Simulation summary

| crystal | space group | functional | remark | minimum phonon frequency (negative if imaginary) [cm⁻¹] | highest lattice vibrational frequency [cm⁻¹] |
|---|---|---|---|---|---|
| PaMnH<sub>6</sub> | No. 166 | r²SCAN | has imaginary modes | -148 | 1949 |